TiNb$_{2}$CN$_{2}$ (Imm2) was studied in PET-MAD-S 1.6 (machine-learned potential), where its cell volume V (Z = 2) equals 127.6 Å³.
Within MACE-MPA-0 (machine-learned potential), Pt2SnGeSe2 (P21) is found to have a cell volume V (12 atoms) of 241.4 Å³.
Within r2SCAN, SrSnSiS$_{4}$ (P2$_{1}$/m) is found to have a cell volume V of 342.6 Å³ and a number of formula units Z of 2.
the Y-Sc-Zn compound YScZn$_{6}$ (P4/mmm) was studied in r2SCAN, where its cell volume V equals 133.4 Å³ and its number of formula units Z equals 1.
TaNb$_{2}$MoAs$_{4}$ (tantalum niobium molybdenum arsenide) (P1) was studied in PET-MAD-S 1.6 (machine-learned potential), where its cell volume V equals 137.3 Å³ and its number of atoms in the cell equals 8.
Within r²SCAN+D3(BJ), CsTaOI$_{3}$Br (P1) is found to have a cell volume V of 236.5 Å³ and a number of formula units Z of 1.
Ba$_{2}$InSbP (P2$_{1}$/m) was studied in PBEsol, where its cell volume V (Z = 2) equals 344.9 Å³.
Within r2SCAN, Mg$_{4}$SSe$_{2}$Te (C2) is found to have a cell volume V of 1291 Å³ and a number of formula units Z of 6.
the Sr-Ca-Au compound Sr$_{3}$Ca$_{3}$Au$_{4}$ (Amm2) was studied in r2SCAN, where its cell volume V equals 594.4 Å³ and its number of formula units Z equals 2.
the Cu-Bi compound CuBi (P6$_{3}$/mmc) was studied in PBE, where its cell volume V equals 87.82 Å³ and its number of formula units Z equals 2.
the Pd-Cu-Sn compound PdCu$_{4}$Sn (F-43m) was studied in vdW-DF-cx, where its cell volume V (24 atoms) equals 326.8 Å³.
Al2B2N3As (P-6m2) was studied in rev-vdW-DF2, where its cell volume V (Z = 1) equals 126.8 Å³.
the Sr-Ca-Mg compound SrCaMg$_{6}$ (P4/mmm) was studied in r2SCAN, where its cell volume V equals 216.6 Å³, its number of formula units Z equals 1 and its volume per atom equals 27.07 Å³.
Within PET-MAD-S 1.6 (machine-learned potential), Cu2HgPbTe4 (I-42m) is found to have a cell volume V (16 atoms) of 502.0 Å³ and a volume per atom of 31.38 Å³.
Within MACE-MPA-0 (machine-learned potential), In2NP (R3m) is found to have a cell volume V (hexagonal axes, Z = 3) of 247.7 Å³ and a volume per atom of 20.64 Å³.
Within LDA, Pt$_{2}$B (platinum boride) (P6$_{3}$/mmc) is found to have a cell volume V of 73.70 Å³ and a number of atoms in the cell of 6.
CuBi2ReO6 (C2/m) was studied in r2SCAN, where its cell volume V (20 atoms) equals 266.6 Å³.
Within r2SCAN, BST 50/50 (Fm-3m) is found to have a cell volume V of 497.2 Å³ and a number of atoms in the cell of 40.
orthorhombic copper(II) sulphide (Cmcm) was studied in r2SCAN, where its cell volume V (Z = 12) equals 402.0 Å³.
Within r2SCAN, Li$_{2}$SrTiO$_{4}$ (lithium strontium titanium oxide) (I-42m) is found to have a cell volume V (Z = 2) of 192.6 Å³ and a volume per atom of 12.04 Å³.
Within HSE06, trirutile-type magnesium ditantalate is found to have a cell volume V of 204.8 Å³ and a number of formula units Z of 2.
Within MACE-MPA-0 (machine-learned potential), B20 MnSi (P213) is found to have a cell volume V of 94.12 Å³ and a number of formula units Z of 4.
Within PBEsol, the Ti-Al compound Ti$_{5}$Al$_{3}$ (I4/mcm) is found to have a cell volume V of 524.0 Å³ and a number of atoms in the cell of 32.
the Ti-Nb-Li compound TiNb$_{3}$Li$_{4}$ (Im-3m) was studied in MACE-MPA-0 (machine-learned potential), where its cell volume V (Z = 2) equals 237.9 Å³.